DFT results

sodium hydrogen selenide in No. 166 was studied in DFT-LDA, where its volume of the conventional unit cell (hexagonal axes, 18 atoms) equals 314.8 Å³.
ZrAs2O6F2 in P-3m1 was studied in PET-OMAD-S+D3(BJ) (machine-learned potential), where its volume of the conventional unit cell (Z = 1) equals 167.2 Å³.
CeFeC2 in No. 9 was studied in PET-OMat-S (machine-learned potential), where its volume of the conventional unit cell equals 203.1 Å³, its number of formula units Z equals 4 and its volume per atom equals 12.69 Å³.
MgSnSe2 in No. 129 was studied in r2SCAN meta-GGA, where its volume of the conventional unit cell equals 390.9 Å³ and its number of formula units Z equals 4.